Calculated properties

We ran r²SCAN+rVV10 shifted to the HSE06 gap on Na3Nd2DyTe6 [C2/m] (remark: 4f levels left out) and found that its calculated absorption onset energy minus bandgap is 0.99 eV, its photon energy at which the direct absorption coefficient reaches 10 μm⁻¹ is 2.79 eV, its direct-transition absorption coefficient α(589 nm) is 0.00 per μm and its η_max of an ideal 0.5 μm thick solar cell (direct transitions only) is 5.6 %.

When TiSnCl6 [C2/m] is calculated with r²SCAN+rVV10 shifted to the HSE06 gap, the calculated absorption onset energy minus bandgap is 0.05 eV, the photon energy at which the direct absorption coefficient reaches 10 μm⁻¹ is 1.80 eV and the η_max of an ideal 0.5 μm thick solar cell (direct transitions only) is 27.4 %.

When SrCo4O8 [C2/m] is calculated with r²SCAN+U shifted to the HSE06 gap, the calculated absorption onset energy minus bandgap is 0.02 eV, the photon energy at which the direct absorption coefficient reaches 10 μm⁻¹ is 2.89 eV, the direct-transition absorption coefficient α(589 nm) is 0.00 per μm and the η_max of an ideal 0.5 μm thick solar cell (direct transitions only) is 12.4 %.

When Ba2InAlTe5 [Cmc21] is calculated with r²SCAN+rVV10 shifted to the HSE06 gap, the calculated absorption onset energy minus bandgap is 0.21 eV, the photon energy at which the direct absorption coefficient reaches 10 μm⁻¹ is 2.01 eV, the direct-transition absorption coefficient α(589 nm) is 13 per μm and the η_max of an ideal 0.5 μm thick solar cell (direct transitions only) is 27.7 %.

When KMoCl6 [Cm] is calculated with r²SCAN+U+rVV10 shifted to the HSE06 gap, the calculated absorption onset energy minus bandgap is 0.31 eV, the photon energy at which the direct absorption coefficient reaches 10 μm⁻¹ is 2.08 eV, the direct-transition absorption coefficient α(589 nm) is 11 per μm and the η_max of an ideal 0.5 μm thick solar cell (direct transitions only) is 21.9 %.

We ran r²SCAN shifted to the HSE06 gap on Sr2TaO3N [Immm] and found that its calculated absorption onset energy minus bandgap is 0.03 eV, its photon energy at which the direct absorption coefficient reaches 10 μm⁻¹ is 4.05 eV, its direct-transition absorption coefficient α(589 nm) is 1.7 per μm and its η_max of an ideal 0.5 μm thick solar cell (direct transitions only) is 21.0 %.

We ran r²SCAN shifted to the HSE06 gap on CuGeSbO5 [C2/c] and found that its calculated absorption onset energy minus bandgap is 0.15 eV, its direct-transition absorption coefficient α(589 nm) is 14 per μm and its η_max of an ideal 0.5 μm thick solar cell (direct transitions only) is 20.9 %.

We ran r²SCAN shifted to the HSE06 gap+SOC on Rb3LaBi2S6 [C2/m] and found that its calculated absorption onset energy minus bandgap is 0.21 eV, its photon energy at which the direct absorption coefficient reaches 10 μm⁻¹ is 2.68 eV, its direct-transition absorption coefficient α(589 nm) is 0.00 per μm and its η_max of an ideal 0.5 μm thick solar cell (direct transitions only) is 11.9 %.

We ran r²SCAN+rVV10 shifted to the HSE06 gap on K2Y2ZrSe6 [C2/m] and found that its calculated absorption onset energy minus bandgap is 0.66 eV, its photon energy at which the direct absorption coefficient reaches 10 μm⁻¹ is 2.96 eV, its direct-transition absorption coefficient α(589 nm) is 0.00 per μm and its η_max of an ideal 0.5 μm thick solar cell (direct transitions only) is 4.9 %.

We ran r²SCAN+rVV10 shifted to the HSE06 gap on CsPbVS4 [P21/m] and found that its calculated absorption onset energy minus bandgap is 0.16 eV, its photon energy at which the direct absorption coefficient reaches 10 μm⁻¹ is 2.78 eV, its direct-transition absorption coefficient α(589 nm) is 0.00 per μm and its η_max of an ideal 0.5 μm thick solar cell (direct transitions only) is 9.5 %.

We ran r²SCAN+U+rVV10 shifted to the HSE06 gap on K2VI4Br2 [C2/m] and found that its calculated absorption onset energy minus bandgap is 0.25 eV, its photon energy at which the direct absorption coefficient reaches 10 μm⁻¹ is 1.45 eV, its direct-transition absorption coefficient α(589 nm) is 9.5 per μm and its η_max of an ideal 0.5 μm thick solar cell (direct transitions only) is 26.6 %.

We ran r²SCAN+rVV10 shifted to the HSE06 gap on LaMnInTe3 [Pnma] and found that its calculated absorption onset energy minus bandgap is 0.09 eV, its photon energy at which the direct absorption coefficient reaches 10 μm⁻¹ is 2.10 eV, its direct-transition absorption coefficient α(589 nm) is 10 per μm and its η_max of an ideal 0.5 μm thick solar cell (direct transitions only) is 26.5 %.